Simulation summary

[r²SCAN] hexagonal La2PtPdP2 (space group P-6m2): enthalpy of formation = -1.50 eV/atom